Calculated properties

Formula, Symmetry, Method, Result
In₄AlAs₅, "Cm, no. 8", DFT-HSE06, unit-cell volume (20 atoms) 543.3 Å³
NbTaMo4, P3m1, BEEF-vdW, unit cell volume 99.40 Å³; number of formula units Z 1
Mg₂Ge₂N₃Cl₃, "R3, no. 146", DFT-r2SCAN, "conventional cell volume (hexagonal axes, Z = 3) 454.5 Å³; volume per atom 15.15 Å³"
V2Be3Si, Cmcm, DFT-r2SCAN, unit cell volume (Z = 4) 243.8 Å³
tetragonal PbTiO3, P4mm, SCAN, volume of the conventional unit cell 63.10 Å³; number of atoms in the cell 5
Sn₄SSe₇, "P3m1, no. 156", rVV10, cell volume V 319.0 Å³; number of formula units Z 1; volume per atom 26.58 Å³
WMn₃Zn₄, "P4/mmm, no. 123", MACE-MPA-0 (machine-learned potential), unit cell volume 112.1 Å³; number of formula units Z 1
Pb₂HfTiO₆, "Fm3̄m, no. 225", SCAN, unit cell volume (40 atoms) 515.1 Å³
CsO₂, "Immm, no. 71", HSE06+D3, volume of the unit cell (6 atoms) 138.4 Å³; volume per atom 23.07 Å³
Rh2CuNi3, Cmmm, DFT-PBEsol, conventional cell volume 140.4 Å³; number of formula units Z 2
MoCu3, P4/mmm, DFT (LDA), volume of the conventional unit cell 47.88 Å³; number of atoms in the cell 4
CaHfO₂F₂, "R3m, no. 160", WC, "conventional cell volume (hexagonal axes, Z = 3) 217.0 Å³"